Calculated properties

Calculations on Al3Zn2 in P-3m1, trigonal with DFT-PBEsol yield a unit cell volume (Z = 1) of 77.61 Å³ and a volume per atom of 15.52 Å³.
Calculations on Al2CuTi in R3m, rhombohedral with PET-OMat-S (machine-learned potential) yield a unit cell volume (hexagonal axes, Z = 3) of 183.7 Å³.
With r²SCAN+D3(BJ), we obtain for Ga2AsSb in P2_1, monoclinic a volume of the unit cell of 164.4 Å³ and a number of formula units Z of 2.
With DFT-PBEsol, we obtain for Nb3CN2 in P-3m1, trigonal a volume of the conventional unit cell of 64.05 Å³ and a number of atoms in the cell of 6.
Calculations on ErCsS2 in R-3m, rhombohedral with DFT-PBEsol yield a unit cell volume (hexagonal axes) of 333.4 Å³ and a number of formula units Z of 3.
Calculations on VTi3C4 in Pm-3m, cubic with DFT-PBEsol yield a unit cell volume (Z = 1) of 76.97 Å³.
With DFT-r2SCAN, we obtain for MnRh5Cu2 in I4/mmm (remark: doubtful) a unit cell volume (Z = 2) of 211.6 Å³.
With HSEsol, we obtain for marcasite-type RuP2 in Pnnm a volume of the unit cell of 84.18 Å³ and a number of atoms in the cell of 6.